Simulation summary

BeBrN₃ [C2/c, no. 15]; r2SCAN+rVV10; unit cell volume 336.2 Å³; number of atoms in the cell 20
HfSe₁₀Sn₄ [P3̄m1, no. 164]; rev-vdW-DF2; volume of the conventional unit cell 391.2 Å³; number of formula units Z 1
BF₅Mn [C2/c, no. 15]; r2SCAN+U; cell volume V 392.0 Å³; number of formula units Z 4; volume per atom 14.00 Å³
fluorite TiO2 [Fm-3m]; GGA-PBEsol; unit-cell volume (12 atoms) 109.8 Å³; volume per atom 9.149 Å³
B₄C₄CaU [P4/mnc, no. 128]; r²SCAN; unit cell volume (20 atoms) 212.0 Å³; volume per atom 10.60 Å³
Heusler AlIr₂Mn; r²SCAN; volume of the unit cell 219.5 Å³; number of atoms in the cell 16
AuPd₂Rh [R3̄m, no. 166]; r²SCAN; volume of the unit cell (hexagonal axes) 184.9 Å³; number of atoms in the cell 12
BiCdSSe [R3m, no. 160]; r²SCAN; unit cell volume (hexagonal axes) 299.4 Å³; number of atoms in the cell 12
CuLa₂Si₂Zn [P6̄m2, no. 187]; SevenNet-l3i5 (machine-learned potential); volume of the conventional unit cell (6 atoms) 133.0 Å³; volume per atom 22.16 Å³
Br₃RbYb [Pm3̄m, no. 221]; MACE-MPA-0 (machine-learned potential); volume of the unit cell (5 atoms) 186.8 Å³
Cl₄CuLi₃ [Pm3̄m, no. 221]; r2SCAN+rVV10; unit cell volume 130.3 Å³; number of atoms in the cell 8; volume per atom 16.29 Å³
Li2Al [Cmcm]; r²SCAN; unit-cell volume (Z = 4) 198.5 Å³
iron(III) antimonate [I4₁md, no. 109]; r2SCAN+U+rVV10; unit cell volume 264.2 Å³; number of formula units Z 4; volume per atom 11.01 Å³
N₄NbZr₃ [Pm3̄m, no. 221]; GAM; unit cell volume 95.20 Å³; number of atoms in the cell 8
monoclinic Ba₂BiO₆Ta; AM05; unit cell volume (Z = 2) 312.3 Å³
K₃NiS₂ [R3̄c, no. 167]; r2SCANh; unit cell volume (hexagonal axes, 36 atoms) 1098 Å³; volume per atom 30.50 Å³